Crystal	Symmetry	Method	Result
Hg2ZnTe3	Imm2	PBE+D3	unit cell volume (Z = 2) 398.1 Å³
ruthenium germanide Ru₃Ge₄	C2/m, No. 12	r2SCAN meta-GGA	unit cell volume (14 atoms) 228.6 Å³
C₁₄H₁₀BrNO₂	Cc, No. 9	r2SCAN+rVV10	unit cell volume (Z = 4) 1192 Å³; volume per atom 10.64 Å³
Rb4Br3I	Cmmm	r2SCAN meta-GGA	unit cell volume (16 atoms) 700.8 Å³
barium gold zinc germanide Ba₂Au₃Zn₄Ge	P4̄m2, No. 115	r2SCAN meta-GGA	unit cell volume (10 atoms) 224.6 Å³
Hg₂ZnS₂Se	I4mm, No. 107	DFT (PBEsol)	unit cell volume 240.8 Å³; number of formula units Z 2
CuHg2GaTe4	I-42m	PET-OMat-S (machine-learned potential)	unit cell volume 517.2 Å³; number of atoms in the cell 16
magnesium cadmium zinc selenide Mg₂CdZnSe₄	P4̄m2, No. 115	OFR2	unit cell volume 203.6 Å³; number of formula units Z 1
InB₂AlN₄	I4̄, No. 82	DFT (PBEsol)	unit cell volume (16 atoms) 140.1 Å³; volume per atom 8.758 Å³
RbCr2SbTe2	P-6m2	r2SCAN+rVV10	unit cell volume (Z = 1) 164.7 Å³
intermetallic Lu₂Pt₂Sn	P4/mbm, No. 127	DFT (PBE)	unit cell volume (Z = 2) 213.3 Å³
intermetallic Fe₃CoNi₁₂	P4/mmm, No. 123	r2SCAN meta-GGA	unit cell volume 172.8 Å³; number of formula units Z 1; volume per atom 10.80 Å³
CaPtIn6	P4/mmm	optPBE-vdW	unit cell volume (Z = 1) 213.9 Å³
InAl₂NP₂	Imm2, No. 44	MACE-MPA-0 (machine-learned potential)	unit cell volume 221.0 Å³; number of formula units Z 2
Cs2CaCl4	Pnma	r2SCAN meta-GGA	unit cell volume (Z = 4) 1103 Å³
Ti2RuRh	Fm-3m	DFT (PBEsol)	unit cell volume 228.3 Å³; number of atoms in the cell 16
lithium zinc chloride LiZnCl₃	Cmc2₁, No. 36	rVV10	unit cell volume 435.3 Å³; number of atoms in the cell 20
intermetallic PdAg	Fddd, No. 70	HISS	unit cell volume 260.2 Å³; number of formula units Z 8
yttrium tantalum niobium oxide Y₂TaNbO₈	P2, No. 3	r2SCAN meta-GGA	unit cell volume 147.1 Å³; number of formula units Z 1; volume per atom 12.26 Å³
scandium indium nitride Sc₂InN₃	I4/mmm, No. 139	DFT (PBEsol)	unit cell volume 139.5 Å³; number of formula units Z 2
InGaAlP3	Cm	SevenNet-0+D3(BJ) (machine-learned potential)	unit cell volume (12 atoms) 261.6 Å³; volume per atom 21.80 Å³
Al2O3	R-3	r2SCAN meta-GGA	unit cell volume (hexagonal axes, Z = 12) 526.2 Å³; volume per atom 8.770 Å³
In2GaTe3	Immm	DFT (PBE)	unit cell volume (Z = 2) 353.9 Å³
indium aluminum phosphide In₂AlP₃	Imm2, No. 44	DFT-LDA	unit cell volume 275.6 Å³; number of formula units Z 2